r2SCAN+rVV10 run on TbSb3S6 (P21/m, No. 11) finished: distance to the next valence band = 0.31 eV
DFT (r2SCAN) run on CeCu4Al (Cmmm, No. 65) finished: states at the Fermi level per eV per atom of its element (Ce 5d) = 1.12, states at the Fermi level per eV per atom of its element (Ce 4f) = 1.26, states at the Fermi level per eV per atom of its element (Cu 3d) = 0.12, states at the Fermi level per eV per atom of its element (Al 3p) = 0.49
DFT (PBEsol) run on SrAuP (I41md), (100) surface, 6.4 Å film (remark: doubtful) finished: density of states within about 0.2 eV of the Fermi level = 0.410 states/eV per atom
DFT (r2SCAN) run on FeNi3 (I4/mmm, No. 139) finished: mean Bader basin volume (Fe) = 10.2 Å³, mean Bader basin volume (Ni) = 11.1 Å³